First-principles data

La2Sn2O7 in Fd-3m, temperature: 300, grain: 20
functional: Boltzmann equation in the hybrid HSE06
average κ_L at room temperature (HSE06, BTE): 6.55 W/m·K
lattice contribution to the thermal conductivity at room temperature, minimized over direction (Boltzmann equation, HSE06 hybrid functional): 6.55 W/m·K
ratio of maximum to minimum directional lattice thermal conductivity at room temperature from the Boltzmann transport equation with HSE06: 1.00
mode-averaged relative phonon linewidth ⟨Γ/ω⟩ (HSE06 + BTE, 300 K): 2.35 %
relative coherence contribution to the lattice thermal conductivity at room temperature (BTE, HSE06): 6.91 %
isotropically averaged κ_ph for 20 nm grains at room temperature at the HSE06 level: 2.2 W/m·K

tetragonal CuLi₂TaTe₄ in P4̄2m, tetragonal, temperature: 300
functional: Boltzmann equation in the hybrid HSE06
average κ_L at room temperature (HSE06, BTE): 2.91 W/m·K
lattice contribution to the thermal conductivity at room temperature, minimized over direction (Boltzmann equation, HSE06 hybrid functional): 1.98 W/m·K
ratio of maximum to minimum directional lattice thermal conductivity at room temperature from the Boltzmann transport equation with HSE06: 2.41
mean relative phonon linewidth at room temperature (HSE06): 2.6 %
relative coherence contribution to the lattice thermal conductivity at room temperature (BTE, HSE06): 1.25 %